AgCdInS3 in Cm was studied in r²SCAN+rVV10, where its cell volume V equals 294.5 Å³ and its number of atoms in the cell equals 12.
Within PET-OMAD-S (machine-learned potential), chalcopyrite CuGaTe2 in I-42d is found to have a cell volume V of 430.8 Å³ and a number of atoms in the cell of 16.